When ordered K0.5Na0.5N3 (space group P4/mcc, tetragonal) is calculated with DFT-r2SCAN, the crystallographic density Dx is 2.12 g/cm3, the E_compound − E_competing phases is 22 meV atom⁻¹ and the atomization energy per atom is 3.97 eV per atom. We ran PBE0 on NaLa(CO3)2 (space group Pmc21) and found that its calculated minimum direct band gap is 7.47 eV, its crystallographic density Dx is 3.88 g/cm3 and its E_compound − E_competing phases is -19 meV atom⁻¹. When MnPdAc2O6 (space group R-3, rhombohedral) is calculated with r2SCAN+U, the atomic volume is 13.1 Å³/atom. When ScAlSe3 (space group C2/m, monoclinic) is calculated with DFT-r2SCAN, the crystallographic density Dx is 4.19 g/cm3 and the atomization energy per atom is 4.49 eV per atom.